Simulation summary

1. F1 O3 Sc1 Te1 in No. 52, T = 300 K: r2SCAN meta-GGA κL along a in a single 100 nm grain 2.4 W/(m·K), κL ∥ b (within one 100 nm grain) 1.5 W/(m·K), phonon thermal conductivity in the c direction inside one 100 nm grain 2.5 W/(m·K)
2. β-ZrNBr, T = 600 K: r2SCAN+rVV10 κL along a in a single 100 nm grain 6.9 W/(m·K), κL ∥ b (within one 100 nm grain) 6.9 W/(m·K), phonon thermal conductivity in the c direction inside one 100 nm grain 0.49 W/(m·K)